At the rVV10 level, an atomically thin sheet of Pb2CdO2I2 (C2/m, no. 12) (2L) shows a cleavage energy Ecl of 0.44 J/m².

According to r2SCAN meta-GGA, NiIn4 (Im-3m) has a Ni 3d PDOS at EF (states/eV/Ni atom) of 0.63, an In 5s PDOS at EF (states/eV/In atom) of 0.075 and an In 5p PDOS at EF (states/eV/In atom) of 0.42.

At the HSE06 + spin-orbit coupling level, a Hg0.5625Mg0.4375S0.5Te0.5/CdTe0.125Se0.875 heterostructure (substrate: ZnTe(001)) shows a conduction band offset of CdTe0.125Se0.875 with respect to Hg0.5625Mg0.4375S0.5Te0.5 of -0.029 eV, a valence band offset of Hg0.5625Mg0.4375S0.5Te0.5 with respect to CdTe0.125Se0.875 of 0.158 eV, a calculated Eg(Hg0.5625Mg0.4375S0.5Te0.5) of 1.093 eV and a calculated Eg(CdSe0.875Te0.125) of 1.222 eV.

According to r2SCAN meta-GGA, Tb3Au5Zn (Cmcm, no. 63) has a formation enthalpy of -0.88 eV per atom.

At the r2SCAN meta-GGA level, WMoB2 (I41md, no. 109) shows a 5d-projected electron count per W site in the occupied bands of 4.9, a centre of gravity of the occupied W 5d states with respect to the Fermi energy of -4.22 eV, a 4d-projected electron count per Mo site in the occupied bands of 5.2, a centre of gravity of the occupied Mo 4d states with respect to the Fermi energy of -4.03 eV, a 2p-projected electron count per B site in the occupied bands of 2.5 and a centre of gravity of the occupied B 2p states with respect to the Fermi energy of -5.85 eV.

At the HSE06 hybrid DFT level, the (311) surface of half-Heusler ScPtSb (F-43m) (ending in half a plane of Sc over Sb, from the bulk band edges) shows a surface electron affinity (EA) of 2.61 eV.

According to r2SCAN meta-GGA, the (001) surface of Mg2PdGa2 (C2/m) (ending in MgGa over MgPd) has a work function of 3.90 eV.

According to r2SCAN meta-GGA, PrAgSn (P63mc, no. 186) has a volume-specific absorption cross-section σ_abs/V of a small sphere in H₂O (400–700 nm) of 14 μm²/μm³ and a volume-specific absorption cross-section σ_abs/V of a small sphere in H₂O (700–1350 nm) of 2.9 μm²/μm³.

At the GGA-PBEsol level, Ge5Si2C (Cmm2, no. 35) shows an atomic volume of 18.8 Å³ per atom.

At the r2SCAN+rVV10 level, CaAu2SiTe4 (I222, no. 23) shows an in-plane conduction-band effective mass of 0.37 m0, an electron DOS effective mass of 0.37 m0, an effective conduction band density of states (300 K) of 5.6e+18 per cm³, a splitting between the lowest and second-lowest conduction bands of 1.30 eV, an effective mass of a hole (m*h) of 0.66 m0 and an effective hole mass in the layer plane of 0.79 m0.

At the r2SCAN+rVV10 level, Ba6Au3IBr2 (C2/m, no. 12) shows an atomic volume of 38.8 Å³ per atom.

At the r2SCAN+rVV10 level, the (001) surface of KCo4Ga5 (P4/nmm) shows a surface energy σ of 0.21 J/m².

At the the Wannier-Mott model (on r2SCAN's masses and permittivity) level, HgZn2Te3 (Cc) (remark: by the Wannier-Mott model) shows a calculated binding energy of the exciton associated with the optical gap of 0.01 eV.

According to r2SCAN meta-GGA, Sr5Ge2Bi (I4/mcm, no. 140) has a modulus of the bismuth nuclear quadrupole coupling e²Qq/h of 115 MHz and a position of the highest-frequency peak in the bismuth NQR spectrum of 19.2 MHz.

At the GGA-PBEsol level, Ba3Mn2O5 (Immm) (on the lattice of Ba3Cu2O5) shows a lowest zone-center optical phonon frequency (negative if imaginary) of 72.93 cm^-1.

At the r2SCAN meta-GGA level, Ni3Pd4 (R-3m, no. 166) shows a bulk modulus B0 of 182 GPa.